DFT results

| formula | symmetry | functional | remark | magnetic moment [μB per formula unit] |
|---|---|---|---|---|
| SnMg3O5 | C2/m, no. 12 | r2SCAN | - | 0.00 |
| MnLi2Cl4 | I-4, no. 82 | r2SCAN | another spin order may be lower | 5.00 |
| copper antimony ditelluride | R3m, no. 160 | HSE06 | - | 0.00 |
| Bi2Si3O9 | P63/m, no. 176 | HSE06 | - | 0.00 |
| MnCoFe2 | R3m, no. 160 | PBE | doubtful; another spin order may be lower | 3.68 |
| LiZn2O3H | Cmc21, no. 36 | r2SCAN+D4 | - | 0.00 |
| cesium telluride | Pnma, no. 62 | PBE | - | 0.00 |
| RuRb5O4 | P4/nmm, no. 129 | r2SCAN+rVV10 | - | 0.00 |
| CeSH | P63/mmc, no. 194 | r2SCAN | - | 1.00 |
| Zr11C10O2 | P-3m1, no. 164 | r2SCAN | - | 0.00 |
| InAg6V | P4/mmm, no. 123 | r2SCAN+rVV10 | not the ground state | 3.27 |
| Ir4Os4Co | I4/mmm, no. 139 | PBE | - | 0.00 |
| Ag3Ti2 | Cmcm, no. 63 | PBEsol | another spin order may be lower | 1.89 |
| Ta2SiTe2 | R3m, no. 160 | r2SCAN+rVV10 | - | 0.00 |
| Th2SbP2 | P4/nmm | rev-vdW-DF2 | - | 0.00 |
| NiPt2Fe | P4/mmm, no. 123 | rev-vdW-DF2 | - | 4.62 |
| Zr2Ni3Pd3 | P3m1 | r2SCAN | - | 0.00 |
| A15 IrNb3 | - | r2SCAN+D3 | - | 0.00 |
| Co9Ni5Y26Si13I25 | R3, no. 146 | r2SCAN | the magnetic order is undecided | 5.50 |
| Re5Os2B4 | R-3m | r2SCAN | - | 0.00 |
| Al2CuMo | P4/mmm, no. 123 | LDA | - | 0.00 |
| lanthanum ferrite | Pm-3m, no. 221 | vdW-DF2 | another spin order may be lower | 2.37 |
| RuBiO4 | P21/c, no. 14 | r2SCAN | - | 0.00 |
| Co2Fe7Zr3 | R-3m, no. 166 | r2SCAN | - | 17.0 |
| Mo2BaP2 | Immm, no. 71 | r2SCAN | - | 0.00 |
| CoSrF6 | R-3m, no. 166 | HSE06 | doubtful: a missing or small moment may come from starting with too little spin, or none; other calculations of this phase find no net moment | 1.00 |
| perovskite OsNaO3 | - | HSE06+D3 | in its own antiferromagnetic order | 0.00 |
| L12 FeNi3 | Pm-3m, no. 221 | r2SCAN | - | 5.22 |
| KBCN | Cc, no. 9 | r2SCAN+rVV10 | - | 0.00 |
| Zn5SeS4 | I-4m2, no. 119 | HSE06+D3 | - | 0.00 |
| CuHfSbO | P4/nmm, no. 129 | HSE06 | - | 0.00 |
| PdTl2F4 | P4/mmm, no. 123 | r2SCAN | - | 0.00 |